Task: estimate the r2SCAN+U result for cesium manganate (Cc).
Answer: magnetisation 0.078 T

Task: estimate the r²SCAN result for Mn$_{2}$Ni$_{5}$Pt (Pbam).
Answer: magnetisation 1.35 T and spin polarisation at Fermi level -32 %

Q: What does r2SCAN+U give for Mg$_{6}$VO$_{8}$ (Fm$\bar{3}$m)?
A: The magnetisation is 0.079 T.

Q: What does r2SCAN+U give for CdPuF$_{5}$ (C2/c)?
A: The magnetisation is 0.46 T.

Task: estimate the r2SCAN+rVV10 result for KAm$_{2}$Cl$_{6}$ (P$\bar{3}$1m).
Answer: magnetisation 0.52 T and spin polarisation at Fermi level 100 %

Q: What does r2SCAN+U give for NaMgNpCl$_{6}$ (P$\bar{3}$1c)?
A: The magnetisation is 0.19 T.

Task: estimate the r2SCAN+rVV10 result for Cs4VTe4 (P42/nmc).
Answer: magnetisation 0.027 T

Q: What does r2SCAN+U give for MnV$_{2}$(PO$_{4}$)$_{3}$ (C2/c)?
A: The magnetisation is 0.11 T and the spin polarisation at Fermi level is -100 %.

Q: What does r²SCAN give for CoNi$_{5}$Rh$_{4}$ (C2/m)?
A: The magnetisation is 0.95 T and the spin polarisation at Fermi level is -54 %.

Task: estimate the r2SCAN+U result for ordered inverse spinel Mg$_{2}$MnO$_{4}$.
Answer: magnetisation 0.49 T

Q: What does r2SCAN+U+rVV10 give for RbMoH$_{2}$Cl$_{8}$ (P$\bar{1}$)?
A: The magnetisation is 0.038 T.

Task: estimate the r2SCAN+rVV10 result for Rb$_{3}$UPu$_{2}$Te$_{6}$ (C2/m).
Answer: magnetisation 0.33 T

Q: What does r²SCAN give for CeAm$_{2}$O$_{6}$ (P$\bar{3}$m1)?
A: The magnetisation is 0.99 T and the spin polarisation at Fermi level is 100 %.

Task: estimate the r²SCAN result for Co$_{5}$Pt$_{4}$ (I4/mmm).
Answer: magnetisation 1.12 T and spin polarisation at Fermi level -46 %

Q: What does r²SCAN give for BaPaUO$_{6}$ (P$\bar{3}$1c)?
A: The magnetisation is 0.070 T.

Q: What does r²SCAN give for CrNi$_{7}$ (P$\bar{6}$m2)?
A: The magnetisation is 1.02 T and the spin polarisation at Fermi level is -49 %.

Q: What does r2SCAN+U+rVV10 give for MnV5I12 (C2/m)?
A: The magnetisation is 0.39 T.

Task: estimate the r²SCAN result for Ce$_{2}$NpN$_{4}$ (Pbam).
Answer: magnetisation 0.33 T and spin polarisation at Fermi level 100 %

Q: What does r²SCAN give for Hf3Fe2Pd (P4/mmm)?
A: The magnetisation is 0.18 T and the spin polarisation at Fermi level is 32 %.

Task: estimate the r2SCAN+U result for Lu2CuGe4O12 (P-1).
Answer: magnetisation 0.048 T

Q: What does r2SCAN+U give for Ba$_{2}$NbMoO$_{6}$ (Fm$\bar{3}$m)?
A: The magnetisation is 0.00 T and the lead of parallel spins over the best other order is -71.7 meV per magnetic atom.

Q: What does r²SCAN give for MnCo3Zn (Cmcm)?
A: The magnetisation is 1.61 T and the spin polarisation at Fermi level is -47 %.

Q: What does r²SCAN give for RhPd$_{3}$ (Pm$\bar{3}$m)?
A: The magnetisation is 0.49 T and the spin polarisation at Fermi level is -51 %.

Q: What does r²SCAN give for Co13Ni16 (I-43m)?
A: The magnetisation is 1.31 T and the spin polarisation at Fermi level is -69 %.